Computed values

compound  symmetry  functional  result
Sr3Cu2Ga4  C2/m, monoclinic  r2SCAN  unscreened plasma frequency 3.85 eV; rms electron group velocity at E_F 5.76 ×10⁵ m/s; ρ·λ 21.3 ×10⁻¹⁶ Ω m²; lowest plasma frequency ω_p 1.98 eV; max. plasma freq. 4.81 eV; resistivity–mean free path product along the best axis 14.2 ×10⁻¹⁶ Ω m²
Pd16Se7  I-43m, cubic  r2SCAN  unscreened plasma frequency 1.99 eV; rms electron group velocity at E_F 1.95 ×10⁵ m/s; ρ·λ 26.1 ×10⁻¹⁶ Ω m²
orthorhombic TiPd martensite  -  r2SCAN  unscreened plasma frequency 3.83 eV; rms electron group velocity at E_F 3.12 ×10⁵ m/s; ρ·λ 11.5 ×10⁻¹⁶ Ω m²; lowest plasma frequency ω_p 3.70 eV; max. plasma freq. 3.94 eV; resistivity–mean free path product along the best axis 10.3 ×10⁻¹⁶ Ω m²
BaAu5  P6/mmm, hexagonal  r2SCAN  unscreened plasma frequency 5.55 eV; rms electron group velocity at E_F 7.21 ×10⁵ m/s; ρ·λ 13.5 ×10⁻¹⁶ Ω m²; lowest plasma frequency ω_p 4.55 eV; max. plasma freq. 7.15 eV; resistivity–mean free path product along the best axis 9.18 ×10⁻¹⁶ Ω m²
Ba2Mg3InGe4  P-4m2, tetragonal  r2SCAN  unscreened plasma frequency 4.38 eV; rms electron group velocity at E_F 11.2 ×10⁵ m/s; ρ·λ 31.4 ×10⁻¹⁶ Ω m²; lowest plasma frequency ω_p 0.86 eV; max. plasma freq. 5.33 eV; resistivity–mean free path product along the best axis 21.6 ×10⁻¹⁶ Ω m²
Ca8Sn2Ge  C2/m, monoclinic  r2SCAN  unscreened plasma frequency 1.82 eV; rms electron group velocity at E_F 2.85 ×10⁵ m/s; ρ·λ 46.4 ×10⁻¹⁶ Ω m²; lowest plasma frequency ω_p 1.37 eV; max. plasma freq. 2.35 eV; resistivity–mean free path product along the best axis 30.9 ×10⁻¹⁶ Ω m²
Ta6WMo5  Immm, orthorhombic  r2SCAN  unscreened plasma frequency 7.49 eV; rms electron group velocity at E_F 7.70 ×10⁵ m/s; ρ·λ 7.35 ×10⁻¹⁶ Ω m²; lowest plasma frequency ω_p 7.05 eV; max. plasma freq. 7.90 eV; resistivity–mean free path product along the best axis 6.68 ×10⁻¹⁶ Ω m²
Sc2Cu3Al5  Cmc21  r2SCAN  unscreened plasma frequency 3.50 eV; rms electron group velocity at E_F 4.48 ×10⁵ m/s; ρ·λ 19.5 ×10⁻¹⁶ Ω m²; lowest plasma frequency ω_p 1.90 eV; max. plasma freq. 4.70 eV; resistivity–mean free path product along the best axis 11.5 ×10⁻¹⁶ Ω m²
Ca5Si3  I4/mcm, tetragonal  r2SCAN  unscreened plasma frequency 0.83 eV; rms electron group velocity at E_F 1.78 ×10⁵ m/s; ρ·λ 159 ×10⁻¹⁶ Ω m²; lowest plasma frequency ω_p 0.76 eV; max. plasma freq. 0.87 eV; resistivity–mean free path product along the best axis 158 ×10⁻¹⁶ Ω m²
Mg5Ir4Sn  C2/m, monoclinic  r2SCAN  unscreened plasma frequency 4.10 eV; rms electron group velocity at E_F 5.45 ×10⁵ m/s; ρ·λ 17.2 ×10⁻¹⁶ Ω m²; lowest plasma frequency ω_p 3.65 eV; max. plasma freq. 4.32 eV; resistivity–mean free path product along the best axis 14.9 ×10⁻¹⁶ Ω m²
Y6RuSb2  P-62m, hexagonal  r²SCAN+rVV10  unscreened plasma frequency 1.63 eV; rms electron group velocity at E_F 2.34 ×10⁵ m/s; ρ·λ 46.7 ×10⁻¹⁶ Ω m²; lowest plasma frequency ω_p 1.43 eV; max. plasma freq. 1.97 eV; resistivity–mean free path product along the best axis 32.7 ×10⁻¹⁶ Ω m²
La2YSnC  P4/mmm, tetragonal  r2SCAN  unscreened plasma frequency 3.01 eV; rms electron group velocity at E_F 4.34 ×10⁵ m/s; ρ·λ 23.8 ×10⁻¹⁶ Ω m²; lowest plasma frequency ω_p 2.95 eV; max. plasma freq. 3.12 eV; resistivity–mean free path product along the best axis 22.1 ×10⁻¹⁶ Ω m²
YNbRu2  Fm-3m, cubic  r2SCAN  unscreened plasma frequency 2.63 eV; rms electron group velocity at E_F 5.29 ×10⁵ m/s; ρ·λ 38.9 ×10⁻¹⁶ Ω m²
Sc2Mg2CuAu2Zn  P-4m2  r2SCAN  unscreened plasma frequency 5.27 eV; rms electron group velocity at E_F 5.93 ×10⁵ m/s; ρ·λ 11.2 ×10⁻¹⁶ Ω m²; lowest plasma frequency ω_p 5.17 eV; max. plasma freq. 5.32 eV; resistivity–mean free path product along the best axis 10.9 ×10⁻¹⁶ Ω m²
TaNiSi  P2_1/m, monoclinic  r2SCAN  unscreened plasma frequency 1.73 eV; rms electron group velocity at E_F 1.65 ×10⁵ m/s; ρ·λ 29.8 ×10⁻¹⁶ Ω m²; lowest plasma frequency ω_p 1.40 eV; max. plasma freq. 1.92 eV; resistivity–mean free path product along the best axis 23.2 ×10⁻¹⁶ Ω m²
Mg2CoRuGe2  Ibam, orthorhombic  r2SCAN  unscreened plasma frequency 2.85 eV; rms electron group velocity at E_F 4.20 ×10⁵ m/s; ρ·λ 26.7 ×10⁻¹⁶ Ω m²; lowest plasma frequency ω_p 1.11 eV; max. plasma freq. 4.00 eV; resistivity–mean free path product along the best axis 13.1 ×10⁻¹⁶ Ω m²